At the r2SCAN with HSE06's opening level, amorphous SiO<sub>2</sub>/largely crystalline HfO<sub>2</sub> with an oxide layer whose cations are 75% V and 25% Sr (remark: a learned potential made the glass) shows a computed VBM-to-CBM gap of the slab of 3.065 eV. At the r2SCAN with HSE06's opening level, amorphous SiO<sub>2</sub>/largely crystalline HfO<sub>2</sub> with an oxide layer whose cations are 75% W and 25% Y (remark: a learned potential made the glass) shows a computed VBM-to-CBM gap of the slab of 3.835 eV.